[DD-r2SCANH with spin-orbit coupling] AlAsSe3 in C2/m: DD-r²SCANH direct–fundamental gap difference Eg,dir − Eg = 0.31 eV